{"compound": "HfO₄Si", "space_group": "#141", "system": "pair made of a vacant Hf site and a substitutional Ti impurity at the Hf site", "method": "r²SCAN", "remark": "Ti_Hf–v_Hf(-4) may not be converged", "transition level above valence band (-2/-4) [eV]": 1.25}
{"compound": "Br₄Cs₂F₂Sn", "space_group": "#12", "method": "SCAN+rVV10", "remark": "doubtful: it includes the strain energy of another functional's geometry", "formation energy [eV per atom]": -2.03}
{"compound": "ordered LiCl₀.₅I₀.₅", "space_group": "#122", "system": "-1.5% biaxial strain in the (001) plane", "method": "AM05", "mean electronic relative permittivity": 2.937, "long-wavelength refractive index (mean over directions)": 1.714, "birefringence (extraordinary less ordinary index)": 0.011}
{"compound": "ordered ZnSe₀.₈₇₅S₀.₁₂₅", "space_group": "#5", "method": "HSE", "formation energy [eV per atom]": -0.88}
{"compound": "AsPdSr", "space_group": "#194", "method": "r²SCAN", "volume [Å³ per atom]": 23.7}
{"compound": "Br₄InK₂Na", "space_group": "#10", "system": "neutral O at an interstitial site, 32-atom cell, from the pure elements", "method": "GGA-PBEsol", "formation energy [eV]": -0.42}
{"compound": "Ca₂O₅RhZn", "space_group": "#36", "method": "HSE", "sizes of the largest moments within atomic spheres (Rh) [μB]": 0.56}
{"compound": "Pb2Sb2O7", "space_group": "Ima2", "system": "at 600 K", "method": "r²SCAN", "lattice thermal conductivity within one 100 nm grain (a) [W/(m K)]": 1.3, "lattice thermal conductivity within one 100 nm grain (b) [W/(m K)]": 1.1, "lattice thermal conductivity within one 100 nm grain (c) [W/(m K)]": 1.1}
{"compound": "CN₆Si₄Y₂", "space_group": "#14", "system": "(010) surface, Si-terminated, with 2 N beneath, from the bulk band edges", "method": "HSE", "surface electron affinity [eV]": 0.30}
{"compound": "RbSe₄TlY₂", "space_group": "#187", "system": "+2% biaxial strain in the (11-20) plane, other dimensions held", "method": "HSE", "mean distance to the nearest neighbour [Å]": 3.034, "shortest distance from Se to its first shell of neighbours [Å]": 2.895, "longest distance from Se to its first shell of neighbours [Å]": 2.917}
{"compound": "Cs2SbCl6", "space_group": "I41/amd", "method": "r²SCAN+rVV10", "states at Fermi level with spin-orbit coupling [per eV per atom]": 0.27}
{"compound": "alpha-FeO₄S", "method": "r²SCAN+U", "shear modulus [GPa]": 41, "Young's modulus [GPa]": 104}
{"compound": "α-PbO2-type SnO2", "space_group": "Pbcn", "system": "Co on Sn's site", "method": "r²SCAN with HSE06 band edges", "remark": "further charges may be stable", "transition level above valence band (+2/+1) [eV]": 0.78, "transition level below conduction band (+2/+1) [eV]": 2.36, "transition level above valence band (+1/0) [eV]": 1.28, "transition level below conduction band (+1/0) [eV]": 1.85, "transition level above valence band (0/-1) [eV]": 2.24, "transition level below conduction band (0/-1) [eV]": 0.89}
{"compound": "F₅PdSr", "space_group": "#15", "method": "HSE", "calculated least direct gap [eV]": 3.07}
{"compound": "Fe6CoRh5", "space_group": "Immm", "method": "r²SCAN", "nearest neighbours (Fe–Co) [Å]": 2.52, "nearest neighbours (Fe–Rh) [Å]": 2.55}
{"compound": "C₁₂H₁₉Cl₃O₂", "space_group": "#4", "method": "r²SCAN+rVV10", "bulk over shear modulus": 1.68, "longitudinal sound speed [km/s]": 3.42, "transverse sound speed [km/s]": 1.97, "mean sound speed [km/s]": 2.19, "Debye temperature [K]": 308, "minimum lattice thermal conductivity [W/(m K)]": 0.91}